Computed values

r2SCAN run on YZrCu₄ [No. 123] finished: field gradient Vzz (Y) = -0.61 ×10²¹ V/m², field gradient's asymmetry (Y) = 0.00, field gradient Vzz (Zr) = 3.32 ×10²¹ V/m², field gradient's asymmetry (Zr) = 0.00, quadrupole coupling size (Zr) = 14.1 MHz, highest NQR line (Zr) = 4.24 MHz
r2SCAN run on LaInPO [No. 166], T = 300 K finished: lattice thermal conductivity within one 100 nm grain (a) = 5.5 W/(m K), lattice thermal conductivity within one 100 nm grain (b) = 5.5 W/(m K), lattice thermal conductivity within one 100 nm grain (c) = 2.7 W/(m K)